DFT results

At the PBE+D3 level, monoclinic barium diselenide [C2/c, monoclinic] shows a volume of the unit cell (Z = 4) of 396.8 Å³ and a volume per atom of 33.07 Å³.
According to r2SCANh, Cd8Be8O15S [C2] has a cell volume of 684.8 Å³ and a number of formula units Z of 2.
According to DFT-r2SCAN, orthorhombic TaFeGe [Pnma, orthorhombic] has a unit-cell volume (Z = 4) of 174.2 Å³.
According to r2SCAN-L, tetragonal Ga4SiGeTe2 [I-4, tetragonal] has a unit cell volume (16 atoms) of 419.5 Å³ and a volume per atom of 26.22 Å³.
According to r2SCAN+SOC, rocksalt hafnium nitride has a cell volume (Z = 4) of 91.92 Å³ and a volume per atom of 11.49 Å³.
According to DFT-HSE06, orthorhombic CdHg3SSe3 [Amm2, orthorhombic] has a unit cell volume (16 atoms) of 455.6 Å³.
According to DFT-PBEsol, tetragonal cupric oxide [P4_2/mmc, tetragonal] has a volume of the unit cell (4 atoms) of 42.66 Å³.
At the DFT-r2SCAN level, orthorhombic CaScAsO [Pmma, orthorhombic] shows a cell volume V (8 atoms) of 165.0 Å³.
At the r2SCAN+rVV10 level, rhombohedral CsRbPd2Te4 [R-3m, rhombohedral] shows a volume of the conventional unit cell (hexagonal axes) of 754.3 Å³ and a number of formula units Z of 3.
At the DFT-r2SCAN level, tetragonal VSCl [I-4m2, tetragonal] shows a unit cell volume (Z = 8) of 485.0 Å³.
At the DFT-PBE level, wurtzite AlP [P63mc] shows a conventional cell volume (4 atoms) of 83.71 Å³ and a volume per atom of 20.93 Å³.
At the DFT-r2SCAN level, Sc2Co2In [P4/mbm] shows a volume of the conventional unit cell (Z = 2) of 173.8 Å³.
At the optPBE-vdW level, LaYRh2In4 [C2/m] shows a conventional cell volume of 737.5 Å³, a number of formula units Z of 4 and a volume per atom of 23.05 Å³.
According to DFT-r2SCAN, hexagonal Zr2CAs [P6_3/mmc, hexagonal] has a cell volume V of 132.0 Å³ and a number of formula units Z of 2.
At the DFT-r2SCAN level, monoclinic Na2ZnBe2O4 [Cm, monoclinic] shows a cell volume (Z = 2) of 220.0 Å³.
According to r2SCAN+U, orthorhombic NbVF7 [Cmcm, orthorhombic] has a unit cell volume (36 atoms) of 498.2 Å³.